Simulation summary

Compound & Space group & Theory & Plasma frequency [eV] & Rms Fermi velocity [×10⁵ m/s] & Resistivity times mean free path [×10⁻¹⁶ Ω m²] & Lowest plasma frequency [eV] & Highest plasma frequency [eV] & Resistivity times mean free path along best axis [×10⁻¹⁶ Ω m²] \\
\hline
Sc$_{6}$AgTe$_{2}$ & #62 & r2SCAN & 1.76 & 1.84 & 32.8 & 0.80 & 2.76 & 14.2 \\